Calculated properties

When the orthorhombic Fe₃C(110)/trigonal SrMg₂As₂(101̄1) interface is calculated with r2SCAN+rVV10 (remark: this method failed a lab check: work of separation), the interface separation energy is 1.45 J m⁻².
When the fcc Pb(100)/fluorite-type NiSi₂(110) interface is calculated with r2SCAN+rVV10, the interface separation energy is 1.31 J m⁻², the shortest distance across the interface is 2.76 Å and the contact potential difference V_CPD is -0.895 eV.
We ran r2SCAN+rVV10 on I4/mcm SrS2(001) on I4/mmm Sr2TiO4(001) and found that its interface separation energy is 0.37 J m⁻², its shortest distance across the interface is 3.15 Å and its interfacial dipole is 0.34 eV.
We ran r2SCAN+rVV10 on the cubic YMg(110)/bcc W(110) interface and found that its interface separation energy is 3.18 J m⁻², its shortest distance across the interface is 2.78 Å and its contact potential difference V_CPD is -1.31 eV.
When the Ir(111)–SnO₂(101) interface is calculated with r2SCAN+rVV10 (remark: this method failed a lab check: a work of adhesion's change between two substrates), the work of interfacial separation per unit area is 2.09 J m⁻², the effective work of adhesion min(W_sep, 2γ_metal) is 2.09 J m⁻² and the Young's contact angle is 106 degrees.
When the tetragonal FePt(101)/monoclinic Nb₂O₅(100) interface is calculated with r2SCAN+rVV10 (remark: this method failed a lab check: work of separation), the interface separation energy is 1.51 J m⁻².
When the fcc Al(111)/orthorhombic Cd₂GeAs₄(100) interface is calculated with r2SCAN+rVV10 (remark: this method failed a lab check: work of separation), the interface separation energy is 1.03 J m⁻².
We ran r2SCAN+rVV10 on the tetragonal NbPd₃(101)/zircon-type HfSiO₄(101) interface (remark: this method failed a lab check: work of separation) and found that its interface separation energy is 2.30 J m⁻².
We ran r2SCAN+rVV10 on the layered antiperovskite Na₄OI₂(001)/cubic GaN(100) interface and found that its interface separation energy is 0.738 J m⁻², its shortest distance across the interface is 2.42 Å and its interfacial dipole is 1.10 eV.
When the monoclinic InGa₃N₄(010) [wurtzite (11-20)]/orthorhombic Ta₃N₅(110) interface is calculated with r2SCAN+rVV10, the interface separation energy is 1.74 J m⁻², the shortest distance across the interface is 1.92 Å and the interfacial dipole is -0.45 eV.
When the Ir(001)–tetragonal zirconia-structured HfO₂(101) interface is calculated with r2SCAN+rVV10 (remark: this method failed a lab check: a work of adhesion's change between two substrates), the work of interfacial separation per unit area is 1.79 J m⁻², the effective work of adhesion min(W_sep, 2γ_metal) is 1.79 J m⁻² and the Young's contact angle is 120 degrees.
We ran r2SCAN+rVV10 on the cubic MgS(100)/orthorhombic Ca₂Ge(001) interface and found that its interface separation energy is 0.771 J m⁻², its shortest distance across the interface is 2.75 Å and its interfacial dipole is 0.247 eV.
When the α-Cr₂O₃(0001)/hexagonal MnTe(0001) interface is calculated with r2SCAN+rVV10, the interface separation energy is 0.44 J m⁻², the shortest distance across the interface is 2.79 Å and the interfacial dipole is -0.71 eV.
We ran r2SCAN+rVV10 on the Bi(0001)–CaO(110) interface (remark: this method failed a lab check: a work of adhesion's change between two substrates) and found that its work of interfacial separation per unit area is 0.65 J m⁻² and its effective work of adhesion min(W_sep, 2γ_metal) is 0.62 J m⁻².
When the cubic TaN(100)/rhombohedral Al₂O₃(011̄2) interface is calculated with r2SCAN+rVV10 (remark: this method failed a lab check: work of separation), the interface separation energy is 1.41 J m⁻².
When the fcc Al(111)/CaCu5-type ThIr₅(101̄0) interface is calculated with r2SCAN+rVV10, the interface separation energy is 4.04 J m⁻², the shortest distance across the interface is 2.35 Å and the contact potential difference V_CPD is -1.49 eV.
When Ag(111) on La2SiO5(−101) (X1 oxyorthosilicate structure) is calculated with r2SCAN+rVV10 (remark: this method failed a lab check: a work of adhesion's change between two substrates), the work of interfacial separation per unit area is 0.71 J m⁻², the effective work of adhesion min(W_sep, 2γ_metal) is 0.71 J m⁻² and the Young's contact angle is 115 degrees.
When I-42d CuInSe2(110) on I-42d AgInS2(110), fit 2 is calculated with r2SCAN+rVV10, the interface separation work (W_sep) is 1.13 J m⁻², the minimum film–substrate interatomic distance is 2.27 Å and the interfacial dipole is -0.20 eV.
When the cubic IrP₃(100)/tetragonal SrTiN₂(001) interface is calculated with r2SCAN+rVV10, the interface separation energy is 1.29 J m⁻², the shortest distance across the interface is 1.69 Å and the interfacial dipole is 2.85 eV.
When the perovskite LaLuO₃(100)/orthorhombic LaInO₃(100) interface is calculated with r2SCAN+rVV10, the interface separation energy is 2.84 J m⁻², the shortest distance across the interface is 2.17 Å and the interfacial dipole is -0.408 eV.
When the bcc Mo(111)/orthorhombic YGe(010) interface is calculated with r2SCAN+rVV10, the interface separation energy is 3.15 J m⁻², the shortest distance across the interface is 2.54 Å and the contact potential difference V_CPD is 1.44 eV.
We ran r2SCAN+rVV10 on the hexagonal YCuO₂(112̄2)/cubic InAs(100) interface and found that its interface separation energy is 0.947 J m⁻², its shortest distance across the interface is 2.15 Å and its interfacial dipole is -0.766 eV.
We ran r2SCAN+rVV10 on the bcc Li(110)/bcc V(110) interface and found that its interface separation energy is 2.16 J m⁻², its shortest distance across the interface is 2.87 Å and its contact potential difference V_CPD is -1.66 eV.
When the AuCu3-type TmIn₃(110)/orthorhombic LaCrO₃(100) interface is calculated with r2SCAN+rVV10 (remark: this method failed a lab check: work of separation), the interface separation energy is 1.83 J m⁻².